Computed values

rubidium hexafluorozirconate [P-3m1] by r2SCAN+D4 (remark: the highest polar mode's) → TO phonon at Γ 501 cm⁻¹